DFT results

Within r²SCAN+rVV10, monoclinic cesium cerium thorium selenide Cs2CeThSe4 in P2/m is found to have an energy above hull (E_hull) of 16 meV per atom, a cohesion energy of 4.78 eV atom⁻¹, a total density of states (TDOS) at E_F of 0.72 per eV per atom, a bare Sommerfeld coefficient of 13.60 mJ/(mol K²), a density of 5.80 g/cc and a SOC-corrected formation energy of -1.899 eV atom⁻¹. monoclinic lanthanum platinum selenide La6PtSe5 in C2/m was studied in r²SCAN+rVV10, where its energy above hull (E_hull) equals 3 meV per atom, its cohesion energy equals 5.85 eV atom⁻¹, its total density of states (TDOS) at E_F equals 0.43 per eV per atom, its bare Sommerfeld coefficient equals 12.2 mJ/(mol K²), its density equals 6.98 g/cc and its SOC-corrected formation energy equals -2.095 eV atom⁻¹. Y2MgRh5Si2 in P4/mbm was studied in r²SCAN, where its energy above hull (E_hull) equals 2 meV per atom, its cohesion energy equals 5.63 eV atom⁻¹, its total density of states (TDOS) at E_F equals 0.23 per eV per atom, its bare Sommerfeld coefficient equals 5.3 mJ/(mol K²) and its density equals 7.79 g/cc. tetragonal palladium zinc antimonide Pd9Zn2Sb in P4/mmm was studied in r²SCAN, where its energy above hull (E_hull) equals 55 meV per atom, its cohesion energy equals 3.88 eV atom⁻¹, its total density of states (TDOS) at E_F equals 0.83 per eV per atom, its bare Sommerfeld coefficient equals 23.6 mJ/(mol K²), its density equals 11.09 g/cc and its SOC-corrected formation energy equals -0.339 eV atom⁻¹. orthorhombic La2Zn3Ga5 intermetallic in Ibam was studied in r²SCAN, where its energy above hull (E_hull) equals 0.0 meV per atom, its cohesion energy equals 3.24 eV atom⁻¹, its total density of states (TDOS) at E_F equals 0.24 per eV per atom, its bare Sommerfeld coefficient equals 5.7 mJ/(mol K²) and its density equals 6.96 g/cc. Within r²SCAN, orthorhombic lanthanum platinum germanide La2PtGe3 in Fmmm is found to have an energy above hull (E_hull) of 0.0 meV per atom, a cohesion energy of 5.25 eV atom⁻¹, a total density of states (TDOS) at E_F of 0.53 per eV per atom, a bare Sommerfeld coefficient of 7.56 mJ/(mol K²), a density of 8.22 g/cc and a SOC-corrected formation energy of -1.047 eV atom⁻¹. monoclinic Au3InBi intermetallic in P2_1/m was studied in r²SCAN, where its energy above hull (E_hull) equals 68 meV per atom, its cohesion energy equals 3.05 eV atom⁻¹, its total density of states (TDOS) at E_F equals 0.38 per eV per atom, its bare Sommerfeld coefficient equals 4.45 mJ/(mol K²), its density equals 13.73 g/cc and its SOC-corrected formation energy equals -0.030 eV atom⁻¹. monoclinic SrZnIn intermetallic in C2/m was studied in r²SCAN, where its energy above hull (E_hull) equals 12 meV per atom, its cohesion energy equals 2.33 eV atom⁻¹, its total density of states (TDOS) at E_F equals 0.51 per eV per atom, its bare Sommerfeld coefficient equals 3.57 mJ/(mol K²) and its density equals 5.58 g/cc. Within r²SCAN, tetragonal Ti3TaMn2 intermetallic in P4/mmm is found to have an energy above hull (E_hull) of 50 meV per atom, a cohesion energy of 4.78 eV atom⁻¹, a total density of states (TDOS) at E_F of 0.90 per eV per atom, a bare Sommerfeld coefficient of 12.78 mJ/(mol K²), a density of 8.15 g/cc and a SOC-corrected formation energy of -0.041 eV atom⁻¹. Within r²SCAN, hexagonal YZn2Ga intermetallic in P6_3/mmc is found to have an energy above hull (E_hull) of 108 meV per atom, a cohesion energy of 2.91 eV atom⁻¹, a total density of states (TDOS) at E_F of 0.15 per eV per atom, a bare Sommerfeld coefficient of 1.40 mJ/(mol K²) and a density of 6.50 g/cc. rhombohedral Sr3Au2In7 intermetallic in R-3m was studied in r²SCAN, where its energy above hull (E_hull) equals 92 meV per atom, its cohesion energy equals 2.93 eV atom⁻¹, its total density of states (TDOS) at E_F equals 0.41 per eV per atom, its bare Sommerfeld coefficient equals 11.6 mJ/(mol K²), its density equals 7.56 g/cc and its SOC-corrected formation energy equals -0.516 eV atom⁻¹. Within r²SCAN, monoclinic Au8Zn2Sn intermetallic in C2/m is found to have an energy above hull (E_hull) of 32 meV per atom, a cohesion energy of 3.15 eV atom⁻¹, a total density of states (TDOS) at E_F of 0.23 per eV per atom, a bare Sommerfeld coefficient of 6.1 mJ/(mol K²), a density of 15.66 g/cc and a SOC-corrected formation energy of -0.099 eV atom⁻¹. monoclinic thallium protactinium plutonium sulfide Tl3PaPu2S6 in C2/m was studied in r²SCAN+rVV10, where its energy above hull (E_hull) equals 54 meV per atom, its cohesion energy equals 4.78 eV atom⁻¹, its total density of states (TDOS) at E_F equals 0.64 per eV per atom, its bare Sommerfeld coefficient equals 18.0 mJ/(mol K²), its density equals 7.83 g/cc and its SOC-corrected formation energy equals -1.408 eV atom⁻¹. Within r²SCAN, tetragonal Y2PdZn intermetallic in P4/mmm is found to have an energy above hull (E_hull) of 11 meV per atom, a cohesion energy of 4.10 eV atom⁻¹, a total density of states (TDOS) at E_F of 0.55 per eV per atom, a bare Sommerfeld coefficient of 5.20 mJ/(mol K²) and a density of 6.60 g/cc. Within r²SCAN, cubic potassium zirconium iridium oxide K2ZrIrO6 in Fm-3m is found to have an energy above hull (E_hull) of 0.0 meV per atom, a cohesion energy of 5.22 eV atom⁻¹, a total density of states (TDOS) at E_F of 0.11 per eV per atom, a bare Sommerfeld coefficient of 2.6 mJ/(mol K²), a density of 5.89 g/cc and a SOC-corrected formation energy of -2.070 eV atom⁻¹. tetragonal zirconium manganese platinum silicide Zr2MnPt3Si4 in P-4m2 was studied in r²SCAN, where its energy above hull (E_hull) equals 32 meV per atom, its cohesion energy equals 5.95 eV atom⁻¹, its total density of states (TDOS) at E_F equals 0.34 per eV per atom, its bare Sommerfeld coefficient equals 8.1 mJ/(mol K²), its density equals 9.78 g/cc and its SOC-corrected formation energy equals -0.911 eV atom⁻¹. Within r²SCAN, tetragonal Cu2Au2Sn intermetallic in P4/mbm is found to have an energy above hull (E_hull) of 99 meV per atom, a cohesion energy of 3.56 eV atom⁻¹, a total density of states (TDOS) at E_F of 0.29 per eV per atom, a bare Sommerfeld coefficient of 3.45 mJ/(mol K²), a density of 12.69 g/cc and a SOC-corrected formation energy of 0.013 eV atom⁻¹. La2Ir4SnSb3 in P-4m2 was studied in r²SCAN, where its energy above hull (E_hull) equals 12 meV per atom, its cohesion energy equals 5.47 eV atom⁻¹, its total density of states (TDOS) at E_F equals 0.62 per eV per atom, its bare Sommerfeld coefficient equals 14.6 mJ/(mol K²), its density equals 11.7 g/cc and its SOC-corrected formation energy equals -0.725 eV atom⁻¹. orthorhombic SrAu3Ga3 intermetallic in Pmmn was studied in r²SCAN, where its energy above hull (E_hull) equals 0.0 meV per atom, its cohesion energy equals 3.47 eV atom⁻¹, its total density of states (TDOS) at E_F equals 0.34 per eV per atom, its bare Sommerfeld coefficient equals 5.53 mJ/(mol K²), its density equals 10.49 g/cc and its SOC-corrected formation energy equals -0.546 eV atom⁻¹. Within r²SCAN, orthorhombic rhodium aluminum silicide Rh2AlSi in Cmcm is found to have an energy above hull (E_hull) of 102 meV per atom, a cohesion energy of 5.69 eV atom⁻¹, a total density of states (TDOS) at E_F of 0.31 per eV per atom, a bare Sommerfeld coefficient of 2.92 mJ/(mol K²) and a density of 8.06 g/cc. monoclinic Pt2AuZn6 intermetallic in C2/m was studied in r²SCAN, where its energy above hull (E_hull) equals 49 meV per atom, its cohesion energy equals 2.99 eV atom⁻¹, its total density of states (TDOS) at E_F equals 0.24 per eV per atom, its bare Sommerfeld coefficient equals 5.13 mJ/(mol K²), its density equals 12.54 g/cc and its SOC-corrected formation energy equals -0.358 eV atom⁻¹. Within r²SCAN, tetragonal TiTa2Ru intermetallic in I4/mmm is found to have an energy above hull (E_hull) of 58 meV per atom, a cohesion energy of 7.09 eV atom⁻¹, a total density of states (TDOS) at E_F of 0.62 per eV per atom, a bare Sommerfeld coefficient of 5.80 mJ/(mol K²), a density of 12.95 g/cc and a SOC-corrected formation energy of -0.372 eV atom⁻¹. orthorhombic LaPdPt2Ga2 intermetallic in Cmmm was studied in r²SCAN, where its energy above hull (E_hull) equals 40 meV per atom, its cohesion energy equals 5.14 eV atom⁻¹, its total density of states (TDOS) at E_F equals 0.38 per eV per atom, its bare Sommerfeld coefficient equals 5.40 mJ/(mol K²), its density equals 11.72 g/cc and its SOC-corrected formation energy equals -0.946 eV atom⁻¹. orthorhombic Mg6Ni5Rh intermetallic in Cmmm was studied in r²SCAN, where its energy above hull (E_hull) equals 53 meV per atom, its cohesion energy equals 3.42 eV atom⁻¹, its total density of states (TDOS) at E_F equals 0.32 per eV per atom, its bare Sommerfeld coefficient equals 9.1 mJ/(mol K²) and its density equals 5.42 g/cc.